Computed values

## MgYAlGe2 (P3m1)
PBEsol results
cell volume V: 106.5 Å³
number of formula units Z: 1